| crystal | symmetry | functional | result |
|---|---|---|---|
| Pb6S2Te3Se | C2 | PET-MAD-S 1.6 (machine-learned potential) | unit-cell volume (24 atoms) 753.2 Å³ |
| ZrPdAuAl | Imm2 | HSE03 | unit-cell volume (Z = 2) 138.4 Å³; volume per atom 17.30 Å³ |
| Cd2TeS | P3m1 | r2SCAN+rVV10 | unit-cell volume 118.4 Å³; number of formula units Z 1; volume per atom 29.59 Å³ |
| SrCaNi2In4 | Amm2 | r2SCAN | unit-cell volume 357.3 Å³; number of atoms in the cell 16; volume per atom 22.33 Å³ |
| Sb | Im-3m | AM05 | unit-cell volume 51.53 Å³; number of atoms in the cell 2; volume per atom 25.77 Å³ |
| Sr2Ag2SeTeF2 | Cm | r2SCAN | unit-cell volume (Z = 6) 1031 Å³; volume per atom 21.49 Å³ |
| Nb2Se | P4/nmm | r2SCAN+rVV10 | unit-cell volume 114.1 Å³; number of formula units Z 2 |
| PbSi2C2Sn | P3m1 | PET-OMAD-S (machine-learned potential) | unit-cell volume (6 atoms) 103.8 Å³ |
| ScReAl | Imma | r2SCAN | unit-cell volume (Z = 4) 205.4 Å³; volume per atom 17.12 Å³ |
| Sc3Pt2Sn3 | P-62m | r2SCAN | unit-cell volume 163.2 Å³; number of atoms in the cell 8 |
| WPdSi | I4mm | PET-OMat-S (machine-learned potential) | unit-cell volume (Z = 2) 86.73 Å³ |
| KBiCuBr6 | C2 | r2SCAN+rVV10 | unit-cell volume 599.6 Å³; number of formula units Z 2; volume per atom 33.31 Å³ |
| ScMnCo4 | F-43m | OFR2 | unit-cell volume (24 atoms) 300.4 Å³ |
| InPd2SnBi | C2/m | PBEsol | unit-cell volume 441.6 Å³; number of atoms in the cell 20; volume per atom 22.08 Å³ |
| Sc3Ni2Cu | P-3m1 | HSE06 | unit-cell volume (12 atoms) 194.8 Å³ |
| Ti2PtPdSi2 | Pmn2_1 | r2SCAN | unit-cell volume (Z = 2) 176.9 Å³ |
| HfNb4 | C2/m | r2SCAN | unit-cell volume 187.8 Å³; number of atoms in the cell 10; volume per atom 18.78 Å³ |
| Au2CuPSe4 | I-4 | LDA | unit-cell volume 351.9 Å³; number of formula units Z 2; volume per atom 21.99 Å³ |
| KRbCd2Ir2Cl12 | C2 | PET-OMAD-S (machine-learned potential) | unit-cell volume 1023 Å³; number of formula units Z 2 |
| Si5C | I-4m2 | r2SCAN | unit-cell volume 197.8 Å³; number of atoms in the cell 12 |
| Bi4Te4SeS | P2/m | r2SCAN+D3(BJ) | unit-cell volume (10 atoms) 324.1 Å³ |
| In10SbP3As6 | P1 | PBEsol | unit-cell volume 559.0 Å³; number of formula units Z 1 |
| Hf3Sb2S3 | P-62m | PBEsol | unit-cell volume 177.3 Å³; number of formula units Z 1 |
| SrLa2MnO6 | P2_1/c | r2SCAN+U | unit-cell volume 279.4 Å³; number of formula units Z 2 |